CdSe0.5S0.5–InAs heterointerface, (110) orientation, at the in-plane lattice constant of CdS0.625Te0.375 by HSE06 + spin-orbit coupling → hole barrier from the first layer into the second -0.996 eV, theoretical first layer's gap 1.539 eV, theoretical second layer's gap 0.249 eV
AlN–Ga0.75Al0.25N heterointerface, (0001) orientation, at the in-plane lattice constant of GaN by HSE06 + spin-orbit coupling (remark: this method failed a lab check: barrier for holes) → hole barrier from the first layer into the second -0.305 eV
β-Ga1.5In0.5O3–β-In0.5Al0.5GaO3 heterointerface, (010) orientation, at the in-plane lattice constant of β-Ga1.5In0.5O3 by a dielectric-dependent hybrid + spin-orbit coupling (remark: this method failed a lab check: barrier for holes) → hole barrier from the first layer into the second -0.115 eV